Computed values

- Te3Cl2 [P21/c]: r2SCAN+rVV10 electron effective mass m* 1.60 m_0
- Cd2PdNpO6 [C2/m, No. 12]: r2SCAN electron effective mass m* 1.60 m_0